First-principles data

- C40 tantalum disilicide: DFT (r2SCAN) compliances at 0 K (S11 + S12) 2.41 1/TPa, compliances at 0 K (S13) -0.47 1/TPa, compliances at 0 K (S33) 2.27 1/TPa
- In6IrO12 (R-3): DFT (r2SCAN) compliances at 0 K (S11 + S12) 3.86 1/TPa, compliances at 0 K (S13) -1.80 1/TPa, compliances at 0 K (S33) 5.50 1/TPa
- molybdenum hemicarbide (P-31m, No. 162): DFT (r2SCAN) compliances at 0 K (S11 + S12) 2.26 1/TPa, compliances at 0 K (S13) -1.13 1/TPa, compliances at 0 K (S33) 3.28 1/TPa